## Rb1 Sc5 Te8 [C2/m]
r2SCAN+rVV10 results
volume of the conventional unit cell: 878.6 Å³
number of formula units Z: 2

## fluorite-type CoSi₂ [Fm-3m]
r2SCAN+rVV10 results
conventional cell volume (Z = 4): 149.4 Å³

## O10 P2 Sr2 U1 [C2/m]
GGA-PBEsol results
volume of the conventional unit cell: 418.1 Å³
number of atoms in the cell: 30

## rutile-type SiO₂
LDA results
volume of the conventional unit cell (6 atoms): 46.05 Å³